Simulation summary

[DFT (r2SCAN)] Ca2ZnIn (P4/mmm): average volume of calcium atoms by Bader partitioning = 15.5 Å³, average volume of zinc atoms by Bader partitioning = 33.4 Å³, average volume of indium atoms by Bader partitioning = 40.8 Å³
[DFT (r2SCAN)] Cs2ZnPdF6 (Fm-3m): average volume of cesium atoms by Bader partitioning = 28.5 Å³, average volume of zinc atoms by Bader partitioning = 8.7 Å³, average volume of palladium atoms by Bader partitioning = 14.7 Å³, average volume of fluorine atoms by Bader partitioning = 13.1 Å³
[DFT (r2SCAN)] V2MoRh (P4/mmm): average volume of vanadium atoms by Bader partitioning = 10.2 Å³, average volume of molybdenum atoms by Bader partitioning = 16.9 Å³, average volume of rhodium atoms by Bader partitioning = 18.6 Å³
[r2SCAN+U] CuCoGaO4 (Imma): average volume of copper atoms by Bader partitioning = 7.7 Å³, average volume of cobalt atoms by Bader partitioning = 10.9 Å³, average volume of gallium atoms by Bader partitioning = 6.8 Å³, average volume of oxygen atoms by Bader partitioning = 11.6 Å³
[DFT (r2SCAN)] MnNi6Rh2 (C2/m): average volume of manganese atoms by Bader partitioning = 9.9 Å³, average volume of nickel atoms by Bader partitioning = 10.9 Å³, average volume of rhodium atoms by Bader partitioning = 15.0 Å³
[r2SCAN+rVV10] Y3RuI3 (P2_1/m): average volume of yttrium atoms by Bader partitioning = 17.5 Å³, average volume of ruthenium atoms by Bader partitioning = 32.8 Å³, average volume of iodine atoms by Bader partitioning = 45.1 Å³
[r2SCAN+rVV10] ZrNBr (Pmmn): average volume of zirconium atoms by Bader partitioning = 11.7 Å³, average volume of nitrogen atoms by Bader partitioning = 15.3 Å³, average volume of bromine atoms by Bader partitioning = 37.4 Å³
[DFT (r2SCAN)] BaMgSi (P4/nmm): average volume of barium atoms by Bader partitioning = 31.1 Å³, average volume of magnesium atoms by Bader partitioning = 7.5 Å³, average volume of silicon atoms by Bader partitioning = 46.5 Å³
[r2SCAN+rVV10] CuZnCr4Te8 (F-43m): average volume of copper atoms by Bader partitioning = 17.0 Å³, average volume of zinc atoms by Bader partitioning = 16.9 Å³, average volume of chromium atoms by Bader partitioning = 12.1 Å³, average volume of tellurium atoms by Bader partitioning = 34.1 Å³
[DFT (r2SCAN)] Fe3Ge (I4/mmm): average volume of iron atoms by Bader partitioning = 11.3 Å³, average volume of germanium atoms by Bader partitioning = 14.8 Å³
[DFT (r2SCAN)] Ti3NbS6 (R-3): average volume of titanium atoms by Bader partitioning = 9.2 Å³, average volume of niobium atoms by Bader partitioning = 13.5 Å³, average volume of sulfur atoms by Bader partitioning = 23.4 Å³
[DFT (r2SCAN)] Y3CuSnS7 (P63): average volume of yttrium atoms by Bader partitioning = 14.8 Å³, average volume of copper atoms by Bader partitioning = 13.6 Å³, average volume of tin atoms by Bader partitioning = 16.1 Å³, average volume of sulfur atoms by Bader partitioning = 26.1 Å³
[r2SCAN+rVV10] γ-GeTe (Pnma): average volume of germanium atoms by Bader partitioning = 20.5 Å³, average volume of tellurium atoms by Bader partitioning = 32.9 Å³
[DFT (r2SCAN)] Ca6NbO8 (Fm-3m): average volume of calcium atoms by Bader partitioning = 11.9 Å³, average volume of niobium atoms by Bader partitioning = 10.4 Å³, average volume of oxygen atoms by Bader partitioning = 16.4 Å³
[DFT (r2SCAN)] BaPt2CuZn4 (R-3m): average volume of barium atoms by Bader partitioning = 29.1 Å³, average volume of platinum atoms by Bader partitioning = 24.6 Å³, average volume of copper atoms by Bader partitioning = 11.9 Å³, average volume of zinc atoms by Bader partitioning = 14.5 Å³
[DFT (r2SCAN)] Sc4Pt3Al16 (P4/mmm): average volume of scandium atoms by Bader partitioning = 12.1 Å³, average volume of platinum atoms by Bader partitioning = 38.0 Å³, average volume of aluminum atoms by Bader partitioning = 14.7 Å³
[DFT (r2SCAN)] Ba3Sc2F12 (P4/mbm): average volume of barium atoms by Bader partitioning = 22.8 Å³, average volume of scandium atoms by Bader partitioning = 8.1 Å³, average volume of fluorine atoms by Bader partitioning = 13.7 Å³
[DFT (r2SCAN)] Ag2SnF6 (P2_1/c): average volume of silver atoms by Bader partitioning = 20.3 Å³, average volume of tin atoms by Bader partitioning = 9.2 Å³, average volume of fluorine atoms by Bader partitioning = 15.1 Å³
[DFT (r2SCAN)] Ti2Ta2VB6 (Cmmm): average volume of titanium atoms by Bader partitioning = 8.9 Å³, average volume of tantalum atoms by Bader partitioning = 13.7 Å³, average volume of vanadium atoms by Bader partitioning = 8.8 Å³, average volume of boron atoms by Bader partitioning = 9.3 Å³
[DFT (r2SCAN)] Eu2Ni12P7 (P-6): average volume of europium atoms by Bader partitioning = 15.9 Å³, average volume of nickel atoms by Bader partitioning = 10.7 Å³, average volume of phosphorus atoms by Bader partitioning = 14.6 Å³
[DFT (r2SCAN)] Ba5Zn5Ga2 (C2/m): average volume of barium atoms by Bader partitioning = 32.5 Å³, average volume of zinc atoms by Bader partitioning = 35.0 Å³, average volume of gallium atoms by Bader partitioning = 29.8 Å³
[DFT (r2SCAN)] CaZn2In (Pmma): average volume of calcium atoms by Bader partitioning = 14.9 Å³, average volume of zinc atoms by Bader partitioning = 18.0 Å³, average volume of indium atoms by Bader partitioning = 32.5 Å³
[r2SCAN+rVV10] Fr2NaBiBr6 (Fm-3m): average volume of francium atoms by Bader partitioning = 45.6 Å³, average volume of sodium atoms by Bader partitioning = 9.0 Å³, average volume of bismuth atoms by Bader partitioning = 21.0 Å³, average volume of bromine atoms by Bader partitioning = 41.0 Å³
[DFT (r2SCAN)] TiTaAl6 (P4/mmm): average volume of titanium atoms by Bader partitioning = 12.2 Å³, average volume of tantalum atoms by Bader partitioning = 23.5 Å³, average volume of aluminum atoms by Bader partitioning = 14.9 Å³
[DFT (r2SCAN)] Ca3LaCo8P8 (P4/mmm): average volume of calcium atoms by Bader partitioning = 11.9 Å³, average volume of lanthanum atoms by Bader partitioning = 20.8 Å³, average volume of cobalt atoms by Bader partitioning = 11.6 Å³, average volume of phosphorus atoms by Bader partitioning = 17.6 Å³
[r2SCAN+rVV10] Rb2GeI2Cl2 (I4/mmm): average volume of rubidium atoms by Bader partitioning = 28.7 Å³, average volume of germanium atoms by Bader partitioning = 16.7 Å³, average volume of iodine atoms by Bader partitioning = 56.2 Å³, average volume of chlorine atoms by Bader partitioning = 29.6 Å³
[DFT (r2SCAN)] Au5Sb (P4/mmm): average volume of gold atoms by Bader partitioning = 19.0 Å³, average volume of antimony atoms by Bader partitioning = 19.1 Å³
[DFT (r2SCAN)] barium aluminum borate difluoride (P6_3/m): average volume of barium atoms by Bader partitioning = 22.7 Å³, average volume of aluminum atoms by Bader partitioning = 3.3 Å³, average volume of boron atoms by Bader partitioning = 1.4 Å³, average volume of oxygen atoms by Bader partitioning = 14.2 Å³, average volume of fluorine atoms by Bader partitioning = 13.4 Å³
[DFT (r2SCAN)] Hf3CuAl3Si2 (P-62m): average volume of hafnium atoms by Bader partitioning = 14.8 Å³, average volume of copper atoms by Bader partitioning = 22.5 Å³, average volume of aluminum atoms by Bader partitioning = 9.3 Å³, average volume of silicon atoms by Bader partitioning = 25.0 Å³
[DFT (r2SCAN)] CsMg(NH)(NH2) (Pnma): average volume of cesium atoms by Bader partitioning = 35.0 Å³, average volume of magnesium atoms by Bader partitioning = 5.7 Å³, average volume of nitrogen atoms by Bader partitioning = 21.2 Å³, average volume of hydrogen atoms by Bader partitioning = 4.8 Å³
[DFT (r2SCAN)] Mg5ZrRh6 (Cmmm): average volume of magnesium atoms by Bader partitioning = 5.2 Å³, average volume of zirconium atoms by Bader partitioning = 12.5 Å³, average volume of rhodium atoms by Bader partitioning = 24.0 Å³
[r2SCAN+U] Ba4Co6F19 (C2): average volume of barium atoms by Bader partitioning = 23.4 Å³, average volume of cobalt atoms by Bader partitioning = 9.6 Å³, average volume of fluorine atoms by Bader partitioning = 13.9 Å³